First-principles data

formula	symmetry	method	result
Al5P4Sb	Cm	HSE06	unit cell volume 440.5 Å³; number of formula units Z 2
1T-HfS2	P-3m1	optB88-vdW	unit cell volume 66.98 Å³; number of atoms in the cell 3
MgFeCrO4	Imma	PBE	unit cell volume (Z = 4) 293.4 Å³; volume per atom 10.48 Å³
In4PSb3	Pmm2	PBE	unit cell volume 272.3 Å³; number of formula units Z 1
Ir2PdNi3Si3	Amm2	r2SCAN	unit cell volume 221.2 Å³; number of atoms in the cell 18
CaMg2Sb2	P-3m1	PET-OMat-S (machine-learned potential)	unit cell volume 144.4 Å³; number of formula units Z 1
Ag2GaAlTe4	I-4	LDA	unit cell volume 460.4 Å³; number of atoms in the cell 16; volume per atom 28.77 Å³
Na2LiSb	P63/mmc	r²SCAN+rVV10	unit cell volume (Z = 2) 203.3 Å³
BaTiTa2O8	P-3m1	r2SCAN	unit cell volume (Z = 1) 203.6 Å³; volume per atom 16.97 Å³
GaSeI	R3m	r²SCAN+D4	unit cell volume (hexagonal axes, 9 atoms) 271.3 Å³
Ni5Tl	Cmmm	r2SCAN	unit cell volume 147.6 Å³; number of formula units Z 2; volume per atom 12.30 Å³
K2ScSbTe3S	Pm	r2SCAN	unit cell volume (8 atoms) 256.5 Å³